{"compound": "HfPd8Zn2", "space_group": "C2/m", "method": "r²SCAN", "EFG V_zz (Hf) [×10²¹ V/m²]": -2.26, "EFG asymmetry parameter η at the Hf site": 0.66, "Hf quadrupolar coupling constant C_Q (absolute value) [MHz]": 184, "maximum hafnium nuclear quadrupole resonance (NQR) frequency [MHz]": 37.6, "EFG V_zz (Zn) [×10²¹ V/m²]": -1.82, "EFG asymmetry parameter η at the Zn site": 0.25}
{"compound": "monoclinic Ge1 Na2 Rh2 S6", "space_group": "C2/m", "method": "r²SCAN", "EFG V_zz (Ge) [×10²¹ V/m²]": 4.64, "EFG asymmetry parameter η at the Ge site": 0.68, "Ge quadrupolar coupling constant C_Q (absolute value) [MHz]": 22.0, "maximum germanium nuclear quadrupole resonance (NQR) frequency [MHz]": 3.52}
{"compound": "rhombohedral Ca1 In4 Sr1 Y2", "space_group": "R-3m", "method": "r²SCAN", "EFG V_zz (Sr) [×10²¹ V/m²]": -0.04, "EFG asymmetry parameter η at the Sr site": 0.00, "Sr quadrupolar coupling constant C_Q (absolute value) [MHz]": 0.299, "maximum strontium nuclear quadrupole resonance (NQR) frequency [MHz]": 0.050, "EFG V_zz (Ca) [×10²¹ V/m²]": 0.05, "EFG asymmetry parameter η at the Ca site": 0.00}
{"compound": "W2Ru5ZnB2", "space_group": "P4/mbm", "method": "r²SCAN", "EFG V_zz (W) [×10²¹ V/m²]": -17.1, "EFG asymmetry parameter η at the W site": 0.78, "EFG V_zz (Zn) [×10²¹ V/m²]": -0.34, "EFG asymmetry parameter η at the Zn site": 0.00, "Zn quadrupolar coupling constant C_Q (absolute value) [MHz]": 1.02, "maximum zinc nuclear quadrupole resonance (NQR) frequency [MHz]": 0.305}
{"compound": "tetragonal Au1 La4 Pd1", "space_group": "P4/mcc", "method": "r²SCAN", "EFG V_zz (Pd) [×10²¹ V/m²]": -3.05, "EFG asymmetry parameter η at the Pd site": 0.00}
{"compound": "Ba2ZrS4", "space_group": "I4/mmm", "method": "r2SCAN+rVV10", "EFG V_zz (Ba) [×10²¹ V/m²]": -4.96, "EFG asymmetry parameter η at the Ba site": 0.00, "Ba quadrupolar coupling constant C_Q (absolute value) [MHz]": 28.3, "maximum barium nuclear quadrupole resonance (NQR) frequency [MHz]": 14.1, "EFG V_zz (Zr) [×10²¹ V/m²]": -0.73, "EFG asymmetry parameter η at the Zr site": 0.00}
{"compound": "monoclinic Cl4 In1 K2 Rb1", "space_group": "P2/m", "method": "r2SCAN+rVV10", "EFG V_zz (Rb) [×10²¹ V/m²]": -0.89, "EFG asymmetry parameter η at the Rb site": 0.64, "Rb quadrupolar coupling constant C_Q (absolute value) [MHz]": 2.86, "maximum rubidium nuclear quadrupole resonance (NQR) frequency [MHz]": 1.52, "EFG V_zz (In) [×10²¹ V/m²]": -0.68, "EFG asymmetry parameter η at the In site": 0.09}
{"compound": "orthorhombic Ca4 In1 N2 Sn1", "space_group": "Amm2", "method": "r²SCAN", "EFG V_zz (In) [×10²¹ V/m²]": 8.74, "EFG asymmetry parameter η at the In site": 0.28, "In quadrupolar coupling constant C_Q (absolute value) [MHz]": 163, "maximum indium nuclear quadrupole resonance (NQR) frequency [MHz]": 27.0, "EFG V_zz (Sn) [×10²¹ V/m²]": 17.3, "EFG asymmetry parameter η at the Sn site": 0.12}
{"compound": "RhPd2Zn3", "space_group": "P4/mmm", "method": "r²SCAN", "EFG V_zz (Rh) [×10²¹ V/m²]": 1.75, "EFG asymmetry parameter η at the Rh site": 0.00, "EFG V_zz (Pd) [×10²¹ V/m²]": -2.12, "EFG asymmetry parameter η at the Pd site": 0.00, "Pd quadrupolar coupling constant C_Q (absolute value) [MHz]": 33.8, "maximum palladium nuclear quadrupole resonance (NQR) frequency [MHz]": 10.1}
{"compound": "Na2AgMnBr6", "space_group": "P1", "method": "r2SCAN+U+rVV10", "EFG V_zz (Ag) [×10²¹ V/m²]": -1.57, "EFG asymmetry parameter η at the Ag site": 0.20, "EFG V_zz (Mn) [×10²¹ V/m²]": -0.89, "EFG asymmetry parameter η at the Mn site": 0.22, "Mn quadrupolar coupling constant C_Q (absolute value) [MHz]": 7.14, "maximum manganese nuclear quadrupole resonance (NQR) frequency [MHz]": 2.12}
{"compound": "cubic Li3 S4 V1", "space_group": "P-43m", "method": "r2SCAN+rVV10", "EFG V_zz (Li) [×10²¹ V/m²]": -0.057, "EFG asymmetry parameter η at the Li site": 0.00, "Li quadrupolar coupling constant C_Q (absolute value) [MHz]": 0.056, "maximum lithium nuclear quadrupole resonance (NQR) frequency [MHz]": 0.028, "EFG V_zz (V) [×10²¹ V/m²]": 0.00, "EFG V_zz (S) [×10²¹ V/m²]": 1.11}
{"compound": "Ba4RuRe2O12", "space_group": "R-3m", "method": "r²SCAN", "EFG V_zz (Ru) [×10²¹ V/m²]": -0.127, "EFG asymmetry parameter η at the Ru site": 0.00, "Ru quadrupolar coupling constant C_Q (absolute value) [MHz]": 1.41, "maximum ruthenium nuclear quadrupole resonance (NQR) frequency [MHz]": 0.422, "EFG V_zz (Re) [×10²¹ V/m²]": 2.22, "EFG asymmetry parameter η at the Re site": 0.00}
{"compound": "tetragonal B1 Ba1 Ge1 Ir2", "space_group": "I4mm", "method": "r²SCAN", "EFG V_zz (Ba) [×10²¹ V/m²]": -16.4, "EFG asymmetry parameter η at the Ba site": 0.00, "Ba quadrupolar coupling constant C_Q (absolute value) [MHz]": 93.8, "maximum barium nuclear quadrupole resonance (NQR) frequency [MHz]": 46.9, "EFG V_zz (Ge) [×10²¹ V/m²]": -5.86, "EFG asymmetry parameter η at the Ge site": 0.00}
{"compound": "trigonal Ag4 Ca2 In3", "space_group": "P-3m1", "method": "r²SCAN", "EFG V_zz (Ca) [×10²¹ V/m²]": 0.20, "EFG asymmetry parameter η at the Ca site": 0.00, "Ca quadrupolar coupling constant C_Q (absolute value) [MHz]": 0.196, "maximum calcium nuclear quadrupole resonance (NQR) frequency [MHz]": 0.042}
{"compound": "tetragonal Bi1 Ca4 O1 P1", "space_group": "I4mm", "method": "r²SCAN", "EFG V_zz (O) [×10²¹ V/m²]": 1.53, "EFG asymmetry parameter η at the O site": 0.00, "O quadrupolar coupling constant C_Q (absolute value) [MHz]": 0.949, "maximum oxygen nuclear quadrupole resonance (NQR) frequency [MHz]": 0.285}
{"compound": "Cs2ZrMo3O12", "space_group": "C2/c", "method": "r²SCAN", "EFG V_zz (Cs) [×10²¹ V/m²]": 3.64, "EFG asymmetry parameter η at the Cs site": 0.63, "Cs quadrupolar coupling constant C_Q (absolute value) [MHz]": 0.302, "maximum cesium nuclear quadrupole resonance (NQR) frequency [MHz]": 0.062, "EFG V_zz (Zr) [×10²¹ V/m²]": 3.61, "EFG asymmetry parameter η at the Zr site": 0.91}
{"compound": "tetragonal Ag2 Sn1 Zn1", "space_group": "P4/mmm", "method": "r²SCAN", "EFG V_zz (Ag) [×10²¹ V/m²]": 2.19, "EFG asymmetry parameter η at the Ag site": 0.00, "EFG V_zz (Zn) [×10²¹ V/m²]": -1.67, "EFG asymmetry parameter η at the Zn site": 0.00, "Zn quadrupolar coupling constant C_Q (absolute value) [MHz]": 4.93, "maximum zinc nuclear quadrupole resonance (NQR) frequency [MHz]": 1.48}
{"compound": "orthorhombic Cr4 Si5 Zr2", "space_group": "Ibam", "method": "r²SCAN", "EFG V_zz (Zr) [×10²¹ V/m²]": -3.14, "EFG asymmetry parameter η at the Zr site": 0.43, "Zr quadrupolar coupling constant C_Q (absolute value) [MHz]": 13.3, "maximum zirconium nuclear quadrupole resonance (NQR) frequency [MHz]": 3.87}
{"compound": "orthorhombic As2 Hf1 Te2 Ti1", "space_group": "Imm2", "method": "r²SCAN", "EFG V_zz (Hf) [×10²¹ V/m²]": -9.55, "EFG asymmetry parameter η at the Hf site": 0.28, "Hf quadrupolar coupling constant C_Q (absolute value) [MHz]": 778, "maximum hafnium nuclear quadrupole resonance (NQR) frequency [MHz]": 165, "EFG V_zz (Ti) [×10²¹ V/m²]": -2.26, "EFG asymmetry parameter η at the Ti site": 0.01}
{"compound": "orthorhombic Lu1 Ni5 Sn1", "space_group": "Pnma", "method": "r²SCAN", "EFG V_zz (Lu) [×10²¹ V/m²]": 9.98, "EFG asymmetry parameter η at the Lu site": 0.07, "Lu quadrupolar coupling constant C_Q (absolute value) [MHz]": 842, "maximum lutetium nuclear quadrupole resonance (NQR) frequency [MHz]": 180, "EFG V_zz (Sn) [×10²¹ V/m²]": -7.24, "EFG asymmetry parameter η at the Sn site": 0.88}
{"compound": "tetragonal Cu1 Fe1 S2", "space_group": "I-42d", "method": "r²SCAN", "EFG V_zz (S) [×10²¹ V/m²]": 0.65, "EFG asymmetry parameter η at the S site": 0.94, "S quadrupolar coupling constant C_Q (absolute value) [MHz]": 1.09, "maximum sulfur nuclear quadrupole resonance (NQR) frequency [MHz]": 0.622}
{"compound": "triclinic C16H20MnN10O4S2", "space_group": "P-1", "method": "r2SCAN+rVV10", "EFG V_zz (Mn) [×10²¹ V/m²]": -3.34, "EFG asymmetry parameter η at the Mn site": 0.82, "Mn quadrupolar coupling constant C_Q (absolute value) [MHz]": 26.7, "maximum manganese nuclear quadrupole resonance (NQR) frequency [MHz]": 7.26, "EFG V_zz (S) [×10²¹ V/m²]": 21.2, "EFG asymmetry parameter η at the S site": 0.07}
{"compound": "orthorhombic Co1 O4 Sr1 Y1", "space_group": "Aem2", "method": "r2SCAN+U", "EFG V_zz (Sr) [×10²¹ V/m²]": -4.53, "EFG asymmetry parameter η at the Sr site": 0.24, "Sr quadrupolar coupling constant C_Q (absolute value) [MHz]": 33.4, "maximum strontium nuclear quadrupole resonance (NQR) frequency [MHz]": 5.55, "EFG V_zz (Y) [×10²¹ V/m²]": -6.88, "EFG asymmetry parameter η at the Y site": 0.29}
{"compound": "NaTlSrI4", "space_group": "Imma", "method": "r2SCAN+rVV10", "EFG V_zz (Na) [×10²¹ V/m²]": 0.52, "EFG asymmetry parameter η at the Na site": 0.89, "Na quadrupolar coupling constant C_Q (absolute value) [MHz]": 1.31, "maximum sodium nuclear quadrupole resonance (NQR) frequency [MHz]": 0.734, "EFG V_zz (Tl) [×10²¹ V/m²]": 11.4, "EFG asymmetry parameter η at the Tl site": 0.40}